Computed values

## FeNaF6 in No. 148
MS1 results
hole mass (harmonic mean over directions): 4.057 m_e
largest spin moment on one atom: 2.359 μB

## CuAu-ordered In0.5Ga0.5P in No. 115, -1.2% isotropic strain within the (001) plane
mBJ results
hole mass (harmonic mean over directions): 0.280 m_e

## B4CO4 in No. 82
HLE17 results
hole mass (harmonic mean over directions): 1.890 m_e

## VNbAl2O8 in No. 216, 1/1 superlattice
DFT (LDA) results
hole mass (harmonic mean over directions): 1.523 m_e

## B6P5As in No. 8, strained +2.25% in shear between [001] and [010]
BEEF-vdW results
hole mass (harmonic mean over directions): 0.281 m_e

## Ba2GeSe4 in No. 11, +3% biaxial (100) strain at constant perpendicular cell length
DFT-PBEsol results
hole mass (harmonic mean over directions): 0.433 m_e
energy relative to the unstrained cell: 10.99 meV/atom
mean in-plane stress, positive in tension: 1.849 GPa

## Pb5SSe3Te in No. 160
DFT-PBEsol results
remark: doubtful: the gap is so narrow that the bands may be inverted
hole mass (harmonic mean over directions): 0.102 m_e

## Mo2ZrO8 in No. 164, +2% uniaxial deformation along [1-100]
r²SCAN+D3(BJ) results
remark: doubtful: it relaxed to a cell whose proportions differ from the given one's by over 8%
hole mass (harmonic mean over directions): 2.876 m_e
energy relative to the unstrained cell: 1.443 meV/atom
uniaxial stress, positive in tension: 1.403 GPa